Computed values

compound  space group  theory  theoretical absorption onset relative to the band gap [eV]  direct absorption onset at α = 10 μm⁻¹ [eV]  direct contribution to the absorption coefficient at 589 nm [per μm]  limiting efficiency of a 0.5-micrometre-thick solar cell based on the direct absorption spectrum [%]
Ag2MgSSe3Si  #8  r2SCAN shifted to the HSE06 gap  0.19  3.44  1.1  18.3